When a Sn-on-Si substitution neighboring a Ge-on-Si substitution in alpha-quartz silicon(IV) oxide is calculated with hybrid DFT (HSE06) (remark: the host may rearrange around Ge_Si–Sn_Si(-2); a lower state of Ge_Si–Sn_Si(-2) may be missing), the net spin magnetic moment m_s at defect charge -2 is 0 μ_B.

When a N interstitial defect neighboring a P-on-C substitution in 4H-carborundum [No. 186] is calculated with hybrid DFT (HSE06), the net spin magnetic moment m_s at defect charge +2 is 0 μ_B and the net spin magnetic moment m_s at defect charge 0 is 0 μ_B.

We ran hybrid DFT (HSE06) on La on Hf's site next to interstitial Li in monoclinic HfO2 [P21/c] (remark: some electrons of La_Hf–Li_i(-2) may be the host's own) and found that its net spin magnetic moment m_s at defect charge -2 is 0 μ_B.

When a Si-on-Hf antisite defect neighboring a P-on-Si substitution in HfSiO4 (hafnium(IV) silicate) [No. 141] is calculated with hybrid DFT (HSE06), the net spin magnetic moment m_s at defect charge +1 is 0 μ_B and the net spin magnetic moment m_s at defect charge 0 is 1 μ_B.